Task: estimate the r2SCAN+rVV10 result for triclinic AsK3S22SbSm5Sr16 [P1].
Answer: volume of the unit cell 1307 Å³, number of formula units Z 1 and volume per atom 27.23 Å³

Q: What does PBEsol give for orthorhombic Ge3O8Pb [Immm]?
A: The unit cell volume is 254.0 Å³ and the number of formula units Z is 2.